Simulation summary

TiBiFe2O6 [R3]
functional: revPBE
remark: not the ground state
total magnetic moment per formula unit: 9.0 μB

KAg3GaTa3O12 [P21/m]
functional: PBEsol
remark: the magnetic order is undecided
total magnetic moment per formula unit: 2.0 μB

stannite Cu₂CdSnS₄ [I4̄2m]
functional: r2SCANh
total magnetic moment per formula unit: 0.00 μB

Gd6RhCl10 [P-1]
functional: r2SCAN+rVV10
total magnetic moment per formula unit: 0.00 μB

HgF2 [P4/nmm]
functional: PBE
total magnetic moment per formula unit: 0.00 μB

Ba2PtSiO6 [Fddd]
functional: r2SCAN
total magnetic moment per formula unit: 0.00 μB

Na2Fe2F7 [Imm2]
functional: r2SCAN
remark: another spin order may be lower
total magnetic moment per formula unit: 0.51 μB

Pd7InAs2 [I4/mmm]
functional: r2SCAN
total magnetic moment per formula unit: 0.00 μB

MnPd₂Ni [P4/mmm]
functional: r2SCAN+rVV10
remark: not the ground state
total magnetic moment per formula unit: 5.64 μB

HfZnGa [P6̄m2]
functional: r2SCAN
total magnetic moment per formula unit: 0.00 μB

Li₂BaSrH₆ [P4/mmm]
functional: r2SCAN
total magnetic moment per formula unit: 0.00 μB

Re₃Al₂B [P4₁32]
functional: r2SCAN
total magnetic moment per formula unit: 0.00 μB

La₂ICl₅ [Pm]
functional: r2SCAN+rVV10
total magnetic moment per formula unit: 0.00 μB

Ba₄ZnRuO₈ [C2/m]
functional: r2SCAN
total magnetic moment per formula unit: 0.00 μB

WC-type NbN [P6̄m2]
functional: r2SCAN
total magnetic moment per formula unit: 0.00 μB

NaBaMnF₆ [Cc]
functional: r2SCAN
remark: another spin order may be lower
total magnetic moment per formula unit: 4.00 μB

Ca₂Cu₃O₄Cl₂ [I4/mmm]
functional: r2SCAN
total magnetic moment per formula unit: 1.07 μB

HgBeTe₂ [I4̄2d]
functional: r2SCAN+rVV10
total magnetic moment per formula unit: 0.00 μB

MnZn₅O₆ [P3m1]
functional: LDA
remark: another spin order may be lower
total magnetic moment per formula unit: 4.90 μB

CsCl-type CoFe
functional: LDA
total magnetic moment per formula unit: 4.43 μB

Fe2Co7Pd3 [Cm]
functional: HSE12s
remark: another spin order may be lower
total magnetic moment per formula unit: 22.19 μB

AuAl₂Te₄ [P3̄m1]
functional: r2SCAN+rVV10
total magnetic moment per formula unit: 0.00 μB

YThAu₂AlSn [P4̄m2]
functional: HSEsol
total magnetic moment per formula unit: 0.00 μB

Mn₃GeH [Pm3̄m]
functional: r2SCAN
total magnetic moment per formula unit: 0.00 μB